DFT results

monoclinic CdSnBiSb in Cm
functional: HSE06
unit cell volume: 294.0 Å³
number of atoms in the cell: 8
volume per atom: 36.75 Å³

triclinic Mg2Ta2O7 in P-1
functional: r2SCAN
volume of the unit cell: 138.4 Å³
number of formula units Z: 1
volume per atom: 12.58 Å³